Calculated properties

When Pb$_2$CdTeO$_6$ in P2$_1$/c, #14 is calculated with DD-RSH-CAM, the computed E$_g$ (DD-RSH-CAM) is 4.17 eV.